1. rhombohedral AlCu₃Ti in R3m: EAM (force field) (remark: doubtful: the cell and its end members may not have kept one structure) enthalpy of mixing ΔH_mix from the I4/m end members TiCu₄ and TiAl₄ -49.66 meV atom⁻¹